DFT results

[WC] calcite-type LuBO3: cell volume (hexagonal axes) = 336.0 Å³, number of formula units Z = 6
[PET-MAD-S 1.6 (machine-learned potential)] AgCu2Au [P3m1]: cell volume (4 atoms) = 59.20 Å³
[r2SCAN] LuGaO3 [Pm-3m]: cell volume = 54.06 Å³, number of atoms in the cell = 5
[vdW-DF-C09] CdPb2Se3 [P-3m1]: cell volume = 160.7 Å³, number of atoms in the cell = 6
[r2SCAN] Au2In3Sb [Cmmm]: cell volume = 585.4 Å³, number of formula units Z = 4
[OFR2] PtZn3 [P63/mmc]: cell volume (Z = 2) = 110.7 Å³
[r²SCAN+rVV10] BaHgS2 [R-3m]: cell volume (hexagonal axes, 12 atoms) = 457.9 Å³
[LAK] Ni3PtSi8 [Pm-3m]: cell volume (Z = 1) = 167.9 Å³, volume per atom = 13.99 Å³
[r²SCAN+rVV10] KAcPo2 [I41/amd]: cell volume = 672.8 Å³, number of formula units Z = 4, volume per atom = 42.05 Å³
[r²SCAN+rVV10] Ge5Te6 [R-3m]: cell volume (hexagonal axes, 33 atoms) = 891.3 Å³, volume per atom = 27.01 Å³
[r2SCAN] rhombohedral perovskite BiAlO3: cell volume (hexagonal axes, Z = 6) = 330.5 Å³, volume per atom = 11.02 Å³
[PET-OMAD-S (machine-learned potential)] NiAu2Zn [P4/mmm]: cell volume (4 atoms) = 57.22 Å³, volume per atom = 14.31 Å³